{"compound": "Na₂Sc₂S₃Te", "space_group": "C2", "method": "r2SCAN meta-GGA", "remark": "doubtful: it relaxed to a cell whose proportions differ from the given one's by over 8%", "volume of the unit cell [Å³]": 454.9, "number of formula units Z": 2}
{"compound": "Sr₂Ru", "space_group": "Fm-3m", "method": "BLYP", "volume of the unit cell (Z = 4) [Å³]": 383.2, "volume per atom [Å³]": 31.93}